- Ho3CrB7 (Cmcm): DFT (r2SCAN) Fermi-level density of states 0.18 per eV per atom